| formula | symmetry | system | functional | electron binding energy with the valence band edge Ev taken as zero [eV] |
|---|---|---|---|---|
| SnNb2O6 | C2/c | Sn 3d5/2 core level | hybrid DFT (HSE06) | 482.25 |
| Pb₃SnTe₄ | P4/mmm, tetragonal | Pb 4f7/2 XPS peak | hybrid DFT (HSE06) | 136.21 |
| Aurivillius-phase SrBi2Ta2O9 | Cmc21 | Bi 4f7/2 core level | hybrid DFT (HSE06) | 155.09 |
| chalcopyrite-type ZnSnSb₂ | - | Zn 2p3/2 XPS peak | hybrid DFT (HSE06) | 1018.92 |
| Zr₃SiO₈ | I-42m, tetragonal | Zr 3d5/2 XPS peak | hybrid DFT (HSE06) | 178.22 |
| Gd₂TiO₅ | Pnma, orthorhombic | Ti 2p3/2 XPS peak | hybrid DFT (HSE06) | 454.81 |
| BaCa2MgSi2O8 | P-3 | Ca 2p3/2 core level | hybrid DFT (HSE06) | 343.14 |
| delafossite-type CuNbN₂ | - | Cu 2p3/2 XPS peak | hybrid DFT (HSE06) | 929.54 |